| Compound | Symmetry | Method | Calculated band gap [eV] |
|---|---|---|---|
| C10H9CdNO8 | P-1 | HSE06 | 4.1 |